Calculated properties

r2SCAN+rVV10 run on triclinic PtC₁₀N₂H₈Br₂Cl₂ (#2) finished: formation energy from the elements = -0.1 eV/atom
r2SCAN+rVV10 with HSE06 band edges run on orthorhombic HgCd₂S₃ (#36), sulfur-on-mercury antisite (S_Hg), Δμ at the growth limit of lowest defect ΔHf (remark: further charges may be stable) finished: defect formation energy E^f for a mid-gap Fermi level = 1.83 eV
DD-RSH-CAM run on monoclinic Zn₂MoO₄(TeO₃) (#4), molybdenum-on-tellurium antisite (Mo_Te) finished: (2+/+) CTL above the VBM = 3.08 eV, (2+/+) CTL below the CBM = 3.09 eV, (+/0) CTL above the VBM = 4.05 eV, (+/0) CTL below the CBM = 2.12 eV, (0/−) CTL above the VBM = 4.91 eV, (0/−) CTL below the CBM = 1.26 eV
DFT (r2SCAN) run on CaY3S4 (Pmmm) finished: electronic density of states at the Fermi level N(EF) = 0.35 per eV per atom
r2SCAN with HSE06 band edges run on BaBiBS4 (C2/m), Cr on Bi's site finished: zero-phonon energy for electron capture at a centre of charge +2 = 1.41 eV, classical electron capture barrier for charge state +2 = 0.00 eV
r2SCAN+rVV10 run on cubic ZrMo₂(110) on a tetragonal HgCdTe₂(100) [zincblende (110)] substrate (remark: this method failed a lab check: work of separation) finished: work per unit area to separate the interface into two free surfaces = 2.46 J/m2
r2SCAN+rVV10 shifted to the HSE06 gap run on triclinic C₈H₁₈I₄Si₂ (#2) finished: photon energy at which the direct absorption coefficient reaches 1 μm⁻¹ = 3.89 eV, computed energy difference ΔE (absorption onset minus band gap) = 0.03 eV, photon energy at which the direct absorption coefficient reaches 10 μm⁻¹ = 4.61 eV, direct-transition absorption coefficient α(589 nm) = 0.00 per μm, ideal solar cell efficiency for a 0.5 μm thick absorber with direct absorption only = 0.1 %
DFT (r2SCAN) run on hexagonal SrIr₃Al₂ (#191) finished: ε′(633 nm) = -14, imaginary dielectric function ε2(633 nm) = 12